Calculated properties

- orthorhombic ZrTi₃Si₄ (space group Pmmm, #47): PET-OMAD-S (machine-learned potential) unit-cell volume 119.8 Å³, number of formula units Z 1, volume per atom 14.98 Å³
- rhombohedral Co₃Ir₂Si₁₀ (space group R3̄m, #166): DFT (PBEsol) unit-cell volume (hexagonal axes, 45 atoms) 609.6 Å³, volume per atom 13.55 Å³
- UPtAs (space group P63/mmc): r2SCAN meta-GGA unit-cell volume (Z = 2) 127.3 Å³
- orthorhombic In₃PAs₂ (space group Imm2, #44): GFN1-xTB (tight binding) unit-cell volume (12 atoms) 330.1 Å³, volume per atom 27.51 Å³
- tetragonal Tl₄GeTe₃ (space group I4/mcm, #140): DFT (PBE) unit-cell volume 1023 Å³, number of atoms in the cell 32
- L10 TiGa (space group P4/mmm, #123): DFT (PBEsol) unit-cell volume (2 atoms) 30.19 Å³
- cubic PtAu (space group Pm3̄m, #221): r2SCAN meta-GGA unit-cell volume (2 atoms) 32.84 Å³
- VTaNbC3 (space group P4mm): HSE06 hybrid DFT unit-cell volume 124.4 Å³, number of atoms in the cell 12
- B2 nickel monoaluminide (space group Pm3̄m, #221): MACE-MPA-0 (machine-learned potential) unit-cell volume 24.00 Å³, number of atoms in the cell 2, volume per atom 12.00 Å³
- monoclinic Cd₄SSe₃ (space group Cm, #8): r2SCAN meta-GGA unit-cell volume 447.4 Å³, number of formula units Z 2
- orthorhombic InSbTe₃ (space group Immm, #71): DFT (PBE) unit-cell volume 638.5 Å³, number of formula units Z 4
- orthorhombic cadmium silicon diphosphide (CdSiP₂) (space group Pna2₁, #33): r2SCAN+rVV10 unit-cell volume 337.9 Å³, number of atoms in the cell 16
- monoclinic Ag₂Ga₂Te₃S (space group C2, #5): DFT (PBEsol) unit-cell volume 437.3 Å³, number of formula units Z 2, volume per atom 27.33 Å³
- CsLiLaRuO6 (space group F-43m): SCAN+rVV10 unit-cell volume (40 atoms) 614.6 Å³
- Ba4AgZn (space group P4/mmm): r2SCAN+rVV10 unit-cell volume (6 atoms) 256.0 Å³
- tetragonal KMg₄PAs₂ (space group P4/mmm, #123): r2SCAN meta-GGA unit-cell volume 197.5 Å³, number of atoms in the cell 8